First-principles data

Task: estimate the LDA result for zircon-type YPO4 (remark: the highest polar mode's).
Answer: TO phonon at Γ 1061 cm⁻¹